Calculated properties

At the r²SCAN+rVV10 level, La$_4$SbTe$_2$S in P2/m, No. 10 shows a quadrupole coupling size (S) of 1.01 MHz and a highest NQR line (S) of 0.507 MHz.

At the r²SCAN level, BiNbO$_4$ in C2/c, No. 15 shows a shear modulus of 50.5 GPa, a Young's modulus of 135 GPa, a Poisson ratio of 0.34, a density of 7.69 g/cm³, a hydrostatic bulk modulus of 133 GPa and a universal anisotropy index of 1.0. Experiment gives BiNbO4 (phase not stated) a density of 7.297 g/cm³ (from XRD lattice parameters).

At the r²SCAN level, ordered PbZnSe$_{1.5}$Te$_{0.5}$ in R3m, No. 160 (constrained to the Cd$_2$Zn$_2$Se$_3$Te lattice) shows a lowest optical phonon at the zone centre (negative if imaginary) of -47.03 cm⁻¹.

At the HSE level, La$_4$CoMn$_3$O$_{12}$ in P$\bar{1}$, No. 2 shows a calculated band gap of 1.07 eV.

At the r²SCAN level, PdSe$_2$ in Pnnm, No. 58 shows a field gradient Vzz (Se) of 31.9 ×10²¹ V/m² and a field gradient's asymmetry (Se) of 0.27.

According to GGA-PBEsol, AgC$_2$N$_3$ in Pnma, No. 62 (biaxially strained by +1% in the (001) plane) has a lowest optical phonon at the zone centre (negative if imaginary) of -32.13 cm⁻¹, a mean electronic relative permittivity of 3.639 and a long-wavelength refractive index (mean over directions) of 1.908.

According to r²SCAN, InAl$_4$N$_2$P$_3$ in R3m, No. 160 (biaxially strained by +3% in the (10$\bar{1}$0) plane) has a volume of 17.9 Å³ per atom.

At the r²SCAN+rVV10 level, LiTlZnCl$_4$ in P2$_1$/m, No. 11 shows a formation energy of -1.55 eV per atom.

At the r²SCAN level, Cu$_2$ZnAlSe$_4$ in I$\bar{4}$2m, No. 121 shows a states at the Fermi level of 0.66 per eV per atom.

At the r²SCAN level, Rb$_3$SbF$_6$ in R3, No. 146 (biaxially strained by -2% in the (0001) plane) shows a calculated smallest direct gap of 4.931 eV.

According to GGA-PBEsol, Y$_2$Co$_4$Si$_3$P in P4mm, No. 99 (in the ferromagnetic phase) has a volume of 14.0 Å³ per atom.

At the r²SCAN level, BaCaCu in Cmcm, No. 63 shows a density of 3.63 g/cm³.

According to r²SCAN + spin-orbit coupling, holes in the valence band of BaCuScS$_3$ in Cmcm, No. 63 (remark: The undoped crystal's own electrons and holes change the coefficient by 10 μV/K or more up to 10¹⁸ per cm³ at 900 K, and the second set's often at heavier doping and lower temperature too. Those values hang on the gap, and on giving electrons and holes the same relaxation time. r2SCAN usually makes a gap too narrow. HSE06 gives these bands a gap of 1.76 eV) has a highest power factor over relaxation time (300 K) of 7.1 ×10¹⁰ W/(m K² s), a highest power factor over relaxation time (600 K) of 19 ×10¹⁰ W/(m K² s) and a highest power factor over relaxation time (900 K) of 30 ×10¹⁰ W/(m K² s).

According to HSE, BaTiAs$_2$O$_8$ in C2/m, No. 12 has a calculated band gap of 4.39 eV.

According to r²SCAN, Ag$_2$MgSnS$_4$ in P$\bar{4}$2m, No. 111 has a largest shear thickness coupling k2 of 4.6 %, a largest clamped film e31f of 0.32 C/m² and a largest harvesting figure of 1.4 GPa.

At the r²SCAN+rVV10 level, BaNiSb$_2$ in Cmcm, No. 63 shows a states at the Fermi level per eV per atom of its element (Ba 5d) of 0.19, a states at the Fermi level per eV per atom of its element (Ni 3d) of 0.42, a states at the Fermi level per eV per atom of its element (Sb 5s) of 0.037 and a states at the Fermi level per eV per atom of its element (Sb 5p) of 0.31.